HSEsol predicts that CaCu4P2 [R-3m] has a volume of the conventional unit cell (hexagonal axes, Z = 3) of 305.1 Å³ and a volume per atom of 14.53 Å³. r2SCAN meta-GGA gives Ta2Ru3Al [P4/mmm, No. 123] a cell volume V (Z = 1) of 89.49 Å³. HSEsol gives Li3PSe4 [I-43m, No. 217] a cell volume V of 320.8 Å³ and a number of atoms in the cell of 16. r2SCAN meta-GGA gives NaSrBi [P63/mmc] a cell volume (6 atoms) of 201.6 Å³. PET-OMat-S (machine-learned potential) gives InGa4As5 [I-4m2] a cell volume V of 498.9 Å³, a number of atoms in the cell of 20 and a volume per atom of 24.95 Å³. HSE06 hybrid DFT predicts that CrTi2SiC4 [P3m1, No. 156] has a volume of the conventional unit cell of 94.44 Å³ and a number of atoms in the cell of 8. DFT (PBEsol) gives cuprite Cu2O a cell volume V (Z = 2) of 75.29 Å³. PET-OMat-S (machine-learned potential) gives CeCoIrGe2 [I-4m2, No. 119] a cell volume V of 174.6 Å³ and a number of formula units Z of 2. r2SCAN meta-GGA predicts that IrB2 [Pmmn, No. 59] has a unit cell volume (Z = 2) of 57.12 Å³ and a volume per atom of 9.520 Å³. r²SCAN+U gives Fr2UI6 [Fm-3m, No. 225] a unit cell volume of 1788 Å³ and a number of formula units Z of 4. PET-MAD-S 1.6 (machine-learned potential) gives LuAgO2 [P63/mmc] a cell volume V of 124.7 Å³, a number of atoms in the cell of 8 and a volume per atom of 15.59 Å³. PET-OMAD-S (machine-learned potential) gives GaAl4PAs4 [R3m] a cell volume V (hexagonal axes, 30 atoms) of 670.3 Å³. GFN1-xTB (tight binding) predicts that ordered Ga0.5Al0.5P [P3m1, No. 156] has a unit cell volume (8 atoms) of 175.6 Å³. r2SCAN meta-GGA gives ScNiIrSi3 [I4/mmm, No. 139] a cell volume (Z = 4) of 359.8 Å³. PET-MAD-S 1.6 (machine-learned potential) predicts that ordered Hf0.25Ti0.75O2 [Immm, No. 71] has a unit cell volume of 262.5 Å³ and a number of atoms in the cell of 24. PET-OMat-S+D3(BJ) (machine-learned potential) predicts that ordered InSe0.5S0.5 [Pm, No. 6] has a volume of the conventional unit cell of 447.2 Å³ and a number of atoms in the cell of 16. PET-OMat-S (machine-learned potential) predicts that Mo4Au3O12 [Im-3] has a cell volume (Z = 2) of 477.0 Å³. r2SCAN meta-GGA gives CsVCl6 [C2/m, No. 12] a volume of the conventional unit cell (16 atoms) of 492.0 Å³. r2SCAN meta-GGA predicts that SrCaS4 [P2/c, No. 13] has a volume of the unit cell of 297.8 Å³ and a number of formula units Z of 2. r²SCAN+U gives Fe4O5 [Cmcm, No. 63] a unit cell volume of 361.4 Å³ and a number of atoms in the cell of 36. HSEsol predicts that Cd7BeIn16Br32 [C2/m] has a unit cell volume (112 atoms) of 3510 Å³ and a volume per atom of 31.34 Å³. SCAN predicts that cubic perovskite CsGeBr3 has a conventional cell volume (5 atoms) of 167.9 Å³. GFN1-xTB (tight binding) predicts that Ge2Si [Imm2, No. 44] has a unit cell volume of 282.4 Å³ and a number of atoms in the cell of 12. r²SCAN-L predicts that argyrodite-type Ag7AsS6 has a unit cell volume (56 atoms) of 1179 Å³. r²SCAN+rVV10 gives Li3Sb(OH)6F2 [C2/m, No. 12] a cell volume V of 285.8 Å³ and a number of atoms in the cell of 36. DFT (PBE) gives Ni3N [P6322] a unit-cell volume of 79.47 Å³, a number of atoms in the cell of 8 and a volume per atom of 9.934 Å³. SevenNet-0 (machine-learned potential) predicts that Ag11CuSn4 [Pm, No. 6] has a unit cell volume of 305.7 Å³ and a number of formula units Z of 1. N12 gives VFe3 [I4/mmm, No. 139] (remark: doubtful) a volume of the unit cell (8 atoms) of 90.41 Å³. r2SCAN meta-GGA gives CaSO4 [I4_1/amd, No. 141] a conventional cell volume (Z = 4) of 296.9 Å³. HSE06+D3 gives C12H24N2Te2 [P-1] a volume of the conventional unit cell (Z = 1) of 402.7 Å³. HSE06 hybrid DFT predicts that beta-Ge3N4 has a unit cell volume (Z = 2) of 172.1 Å³ and a volume per atom of 12.29 Å³. DFT (PBEsol) gives ZnGa2SiN4 [I-42m] a conventional cell volume (Z = 2) of 172.4 Å³ and a volume per atom of 10.77 Å³.